First-principles data

Mg₂CdTeSe₂ (No. 36) / r2SCAN+rVV10 / dE_g/dP 80.3 meV/GPa / theoretical band-gap deformation potential dE_g/d ln V -3.80 eV / theoretical derivative of the smallest direct gap with respect to ln V -3.80 eV / K 47.3 GPa
amorphous Zr₀.₃₄La₀.₃₁Mg₀.₂₄Hf₀.₁₁OxNy (N/(N+O) = 0.12) / r2SCAN+rVV10 (remark: a learned potential made the glass) / density d 5.83 g/cc
NaCuInBr₆ (sodium copper indium bromide) (No. 5) / r2SCAN+rVV10 / theoretical smallest direct gap 0.48 eV
YIr₂AlB (yttrium iridium aluminum boride) (No. 63) / r2SCAN / average partial charge on yttrium by Bader partitioning 1.85 e / average partial charge on iridium by Bader partitioning -2.01 e / average partial charge on aluminum by Bader partitioning 2.02 e / average partial charge on boron by Bader partitioning 0.14 e
Lu₃Cu₄Si₄ (lutetium copper silicide) (No. 71) / r2SCAN / C44 86.6 GPa / C55 84.7 GPa / C66 109 GPa
Mg3Hf2TiN6 (C2/m) / HSE06+SOC / σ/τ at zero doping and T = 900 K 0.00020 ×10¹⁸ per Ω m s
Ta2HfSiC4 (P3m1), on the lattice of Ta2TiSiC4 / PBEsol / elastic constant C33 221.8 GPa / elastic constant C44 47.18 GPa / polycrystalline Poisson's ratio ν (Hill average) 0.410 / aggregate compressional wave velocity VP 5.336 km/s / transverse wave speed cT in a polycrystalline solid 2.082 km/s / Debye temperature (elastic) 301.2 K
Zr6O11 (Pmm2), (010) surface, ending in Zr3O5 over Zr3O6, from the bulk band edges / r2SCAN / surface electron affinity (EA) 2.40 eV